According to GGA-PBEsol, InGaNSb [Pmm2, orthorhombic] has a volume of the conventional unit cell (4 atoms) of 83.41 Å³ and a volume per atom of 20.85 Å³. According to rev-vdW-DF2, SiO₂ [P6₂22, hexagonal] has a volume of the unit cell of 124.3 Å³ and a number of atoms in the cell of 9. At the HSE level, CoMn₂NbO₆ [P1, triclinic] shows a volume of the unit cell of 110.5 Å³ and a number of formula units Z of 1. According to r²SCAN, Li₂In₃Ge₃ [R3̄m, rhombohedral] has a cell volume (hexagonal axes, Z = 6) of 1097 Å³ and a volume per atom of 22.85 Å³. According to optB88-vdW, HfTe₂ [Pa3̄, cubic] has a unit cell volume of 360.9 Å³ and a number of atoms in the cell of 12. At the MACE-MPA-0 (machine-learned potential) level, HgGeO₃ [R3̄c, rhombohedral] shows a unit cell volume (hexagonal axes, Z = 6) of 340.8 Å³. According to PET-MAD-S 1.6 (machine-learned potential), cubic antiperovskite Ba₃SnO has a cell volume V of 162.4 Å³ and a number of formula units Z of 1. According to r²SCAN, Sn₂CGe [P4̄m2, tetragonal] has a cell volume of 87.52 Å³, a number of formula units Z of 1 and a volume per atom of 21.88 Å³. According to GGA-PBE, LaYAl2O6 [P-3m1] has a unit cell volume of 128.6 Å³ and a number of formula units Z of 1. At the r2SCAN+U level, Ni₂ScNbO₆ [R3, rhombohedral] shows a cell volume (hexagonal axes) of 325.5 Å³ and a number of formula units Z of 3. According to PET-MAD-S 1.6 (machine-learned potential), Na6ZnGa2 [C2/m] has a unit cell volume of 471.1 Å³ and a number of atoms in the cell of 18. At the GGA-PBEsol level, SnSi₅N₈ [Pm, monoclinic] shows a unit cell volume of 158.7 Å³, a number of formula units Z of 1 and a volume per atom of 11.34 Å³. At the SevenNet-0 (machine-learned potential) level, Si4GeC2Sn [Pm] shows a cell volume of 129.2 Å³, a number of formula units Z of 1 and a volume per atom of 16.15 Å³. At the MACE-MPA-0 (machine-learned potential) level, SrNi₂P₂ [I4/mmm, tetragonal] shows a conventional cell volume of 171.1 Å³ and a number of atoms in the cell of 10. According to BEEF-vdW, TiCr₂CN₂ [P3m1, trigonal] has a unit-cell volume (6 atoms) of 52.76 Å³. At the HSE12s level, MnFe₈Co₃Pd₄ [P4mm, tetragonal] (remark: doubtful: it relaxed to a cell whose proportions differ from the given one's by over 8%) shows a unit-cell volume of 226.0 Å³ and a number of atoms in the cell of 16.